DFT results

According to DFT-HSE06, monoclinic Co$_{3}$NiGe$_{4}$ (space group C2/m) has a volume of the conventional unit cell (Z = 2) of 205.8 Å³.